Simulation summary

NbW3Mo2C3 (space group P3m1)
functional: revTPSS
remark: doubtful: it includes the strain energy of another functional's geometry
formation energy: -0.17 eV/atom

HgZn7S8 (space group Cm), neutral S vacancy (site 3 of 8), 32-atom cell
functional: HSE06 hybrid DFT
theoretical width of the largest electronic gap close to E_F: 2.340 eV
theoretical energy gap between occupied and unoccupied states: 2.340 eV

LaIrAuSn2 (space group P4/nmm)
functional: r2SCAN meta-GGA
unscreened Drude plasma frequency ħω_p: 4.56 eV
unscreened plasma energy (minimum over polarisation directions): 3.25 eV
energy of the lowest plasmon mode: 13.51 eV
localized surface plasmon resonance quality factor −ε_1/ε_2 at 633 nm: 0.12
solar energy absorption of an opaque layer: 43 %
light transmittance τ_v of a 10 nm layer: 34 %

CsAuSeS2 (space group C2/c)
functional: r²SCAN+rVV10
n-type DOS effective mass: 0.57 m0
CB effective density of states at room temperature: 1.1e+19 cm^-3
energy separation between the two lowest conduction bands: 0.56 eV
effective mass of holes: 1.7 m0
valence-band density-of-states effective mass: 3.5 m0
effective DOS N_v (T = 300 K): 1.6e+20 cm^-3